* Pr2Cu2O5 (Pbam, #55): r2SCAN+U max. spin moment in a sphere (excl. 4f moments) 0.60 μB, stabilization energy of the best altermagnetic state over the best competing magnetic state -123 meV per magnetic atom